DFT results

When Ba4Hf3SnO12 (space group P4/mmm, No. 123) is calculated with AM05, the electron band mass is 0.58 m₀.